Simulation summary

r²SCAN run on Fe5CoPt2 (I4/mmm) finished: site moments (Co) = 2.01 μB, site moments (Pt) = 0.46 μB
r2SCAN+rVV10 run on InAgBa4I2 (P2/m, #10) finished: site moments (Ag) = 0.05 μB